First-principles data

MnAgZn₂ (space group P4/mmm) by r2SCAN meta-GGA => average Mn Bader charge 0.41 e, average Ag Bader charge -0.25 e, average Zn Bader charge -0.08 e
La₃CdAlS₇ (space group P6₃) by r2SCAN meta-GGA => average La Bader charge 1.97 e, average Cd Bader charge 0.91 e, average Al Bader charge 2.35 e, average S Bader charge -1.31 e
Ca₂Rh₃PtAs₄ (space group P4̄m2) by r2SCAN meta-GGA => average Ca Bader charge 1.44 e, average Rh Bader charge -0.47 e, average Pt Bader charge -0.65 e, average As Bader charge -0.20 e
Au₈InAl₂ (space group C2/m) by r2SCAN meta-GGA => average Au Bader charge -0.60 e, average In Bader charge 0.86 e, average Al Bader charge 1.98 e
MnV2Te4 (space group C2/m) by r2SCAN meta-GGA => average Mn Bader charge 1.00 e, average V Bader charge 1.13 e, average Te Bader charge -0.82 e
MoNF₃ (space group P1̄) by r2SCAN+rVV10 => average Mo Bader charge 2.74 e, average N Bader charge -0.91 e, average F Bader charge -0.61 e
C10H10Br4Cl2N2O2U (space group P-1) by r2SCAN+rVV10 => average Cl Bader charge -0.17 e
Sc₂MoFe₃ (space group P6₃/mmc) by r2SCAN meta-GGA => average Sc Bader charge 1.46 e, average Mo Bader charge -0.76 e, average Fe Bader charge -0.72 e